Crystal  Space group  Method  Result
CrMnAs2  Pmma  r²SCAN  average net Bader charge per Cr atom 0.98 e; average net Bader charge per Mn atom 0.93 e; average net Bader charge per As atom -0.96 e
monoclinic Ba1 Ni1 O8 P2  #12  r2SCAN+U  stiffness matrix element C11 129 GPa; stiffness matrix element C12 50.9 GPa; stiffness matrix element C13 26.9 GPa; stiffness matrix element C22 245 GPa; stiffness matrix element C23 65.0 GPa; stiffness matrix element C33 138 GPa